Simulation summary

Ir2VGa (P4/mmm) | DFT-r2SCAN | density of states at the Fermi level with spin-orbit coupling 0.40 per eV per atom
tetragonal Al2AsSb (I-42d) | DFT-PBEsol | volume per atom 25.9 Å³ per atom
monoclinic Y2MoO6, (100) face, outermost layer O, subsurface O and Y, from the bulk band edges | DFT-r2SCAN | surface electron affinity 3.83 eV
Hg3CdCl8 (R-3m) | r2SCAN+rVV10 | E_f -0.97 eV per atom
triclinic NaMoO2 (P-1), temperature: 300 | DFT-r2SCAN | c-axis lattice thermal conductivity at 300 K from the Boltzmann transport equation with r2SCAN 6.85 W/m·K
triclinic La4Zr3O12 (P-1), absolute temperature 600 K | DFT-r2SCAN | Λ_median of heat-carrying phonons 19 nm | median v_g (heat carriers) 3.0 km/s | median relaxation time of heat-carrying phonons 5.5 ps
Ti4Pt4SnSi3 (I-42m) | OFR2 | theoretical smallest direct gap 1.014 eV
tetragonal CaRuIrGe2 (I-4m2) | DFT-r2SCAN | imaginary part of the interband dielectric function at 3 eV 11 | imaginary part of the interband dielectric function at 5 eV 8.0
tetragonal Ti2CrRu (P4/mmm), recoil-free γ-ray resonance absorption by ruthenium-99 | DFT-r2SCAN | Ru IS vs. Ru metal 0.10 mm/s | Ru Mössbauer quadrupole coupling constant e²qQ 0.09 mm/s | EFG tensor eigenvalue V_zz for Ru 1.15 ×10²¹ V/m² | Ru-site field-gradient asymmetry parameter 0.00
ZrO2 (Pca21), interstitial Al | the study of a defect (r2SCAN, against HSE06's band edges) | mid-gap defect formation energy in the most favourable chemical-potential limit -0.18 eV | formation energy of the interstitial with the Fermi level at midgap, referenced to the pure element -0.68 eV
orthorhombic TbFe6Sn6 (Cmcm) | DFT-r2SCAN | 5p orbital population per Sn atom (occupied states) 2.9 | centre of gravity of the occupied Sn 5p states with respect to the Fermi energy -3.82 eV
orthorhombic Pd4SbAs (Cmc21) | DFT-r2SCAN | E_f -0.42 eV per atom
rhombohedral Sc8Sb3PTe4 (R-3m) | DFT-r2SCAN | L* value 65 | CIELAB a* 2 | CIE b* 0.00 | CIELAB chroma C* 2
Co in place of Ni at the interface of NiGe(001) on Ge(001), 1.03×10¹⁴ per cm² | DFT-r2SCAN (remark: the contact is strongly strained; an idealized interface; this method failed its lab check) | segregation energy from bulk NiGe -0.07 eV
monoclinic Ba5Au2N2 (C2/m) | r2SCAN+rVV10 | imaginary part of the interband dielectric function at 0.5 eV 21 | imaginary part of the interband dielectric function at 0.75 eV 15 | imaginary part of the interband dielectric function at 1 eV 8.2 | imaginary part of the interband dielectric function at 1.25 eV 7.3 | imaginary part of the interband dielectric function at 1.5 eV 9.2 | imaginary part of the interband dielectric function at 2 eV 8.4
Mo5Si3 (100)/PbS (100) | r2SCAN+rVV10 (remark: this method failed a lab check: work of separation) | ideal work of separation 1.95 J/m^2